Simulation summary

Compound; Space group; Theory; Remark; Result
chalcopyrite In₀.₅Ga₀.₅As; -; HSE06 with spin–orbit coupling; -; "undoped Seebeck coefficient (600 K) -515 μV/K; undoped Seebeck coefficient (900 K) -331 μV/K"
ordered Sn₀.₈Ge₀.₂Te; I4, tetragonal; r2SCAN with spin–orbit coupling; The undoped crystal's own electrons and holes change the coefficient by 10 μV/K or more up to 10¹⁹ per cm³ at 600 K and up to 10²⁰ at 900 K, and the second set's often at heavier doping and lower temperature too. Those values hang on the gap, and on giving electrons and holes the same relaxation time. r2SCAN usually makes a gap too narrow. HSE06 gives these bands a gap of 0.35 eV; "undoped Seebeck coefficient (a, 300 K) 81 μV/K; undoped Seebeck coefficient (a, 600 K) 83 μV/K; undoped Seebeck coefficient (a, 900 K) 61 μV/K; undoped Seebeck coefficient (c, 300 K) 25 μV/K; undoped Seebeck coefficient (c, 600 K) 45 μV/K; undoped Seebeck coefficient (c, 900 K) 50 μV/K"
W3MoTe6Se2; P3m1; HSE06 with spin–orbit coupling; -; "undoped Seebeck coefficient (300 K) -106 μV/K; undoped Seebeck coefficient (600 K) -72 μV/K; undoped Seebeck coefficient (900 K) -71 μV/K"
Bi₂Ca₄Te; I4̄2d, tetragonal; r2SCAN with spin–orbit coupling; The undoped crystal's own electrons and holes change the coefficient by 10 μV/K or more up to 10¹⁸ per cm³ at 900 K, and the second set's often at heavier doping and lower temperature too. Those values hang on the gap, and on giving electrons and holes the same relaxation time. r2SCAN usually makes a gap too narrow. HSE06 gives these bands a gap of 1.19 eV; "undoped Seebeck coefficient (600 K) 583 μV/K; undoped Seebeck coefficient (900 K) 408 μV/K"
In4AsP3; P-43m; r2SCAN with spin–orbit coupling; The undoped crystal's own electrons and holes change the coefficient by 10 μV/K or more up to 10¹⁸ per cm³ at 900 K, and the second set's often at heavier doping and lower temperature too. Those values hang on the gap, and on giving electrons and holes the same relaxation time. r2SCAN usually makes a gap too narrow. HSE06 gives these bands a gap of 1.10 eV; "undoped Seebeck coefficient (600 K) -476 μV/K; undoped Seebeck coefficient (900 K) -293 μV/K"
Cd₂HgMgS₄; I4̄2m, tetragonal; r2SCAN with spin–orbit coupling; -; undoped Seebeck coefficient (900 K) -597 μV/K
Ru₃Sb₂Zr₂; R3m, rhombohedral; r2SCAN with spin–orbit coupling; The undoped crystal's own electrons and holes change the coefficient by 10 μV/K or more up to 10¹⁸ per cm³ at 600 K and up to 10¹⁹ at 900 K, and the second set's often at heavier doping and lower temperature too. Those values hang on the gap, and on giving electrons and holes the same relaxation time. HSE06 gives these bands a gap of 1.15 eV; "undoped Seebeck coefficient (600 K) 503 μV/K; undoped Seebeck coefficient (900 K) 365 μV/K"
AuClTe₂; Cmcm, orthorhombic; HSE06 with spin–orbit coupling; -; "undoped Seebeck coefficient (c, 300 K) -50 μV/K; undoped Seebeck coefficient (c, 600 K) -61 μV/K; undoped Seebeck coefficient (c, 900 K) -67 μV/K"